Simulation summary

film of TiO2(112) [I4_1/amd] on ML WS2 by r2SCAN+rVV10 (remark: this method missed its lab check) => out-of-plane static permittivity of the film's bulk crystal 50.9, optical dielectric constant of the film's bulk crystal along the film normal 6.07
Fm-3m ZrO2(111) on monolayer WS2 by r2SCAN+rVV10 (remark: this method missed its lab check) => out-of-plane static permittivity of the film's bulk crystal 37.8, optical dielectric constant of the film's bulk crystal along the film normal 5.33